| crystal | space group | theory | result |
|---|---|---|---|
| Ca2Lu3N4 | C2/m | r²SCAN | cell volume 286.6 Å³; number of formula units Z 2 |
| CrO8V2Zn2 | Cmce | PBE+U | cell volume (Z = 4) 601.1 Å³ |
| GeN2Ra | Cmce | r²SCAN | cell volume (Z = 8) 559.4 Å³; volume per atom 17.48 Å³ |
| niobium mononitride | Pm-3m | r2SCAN+rVV10 | cell volume 77.62 Å³; number of formula units Z 3 |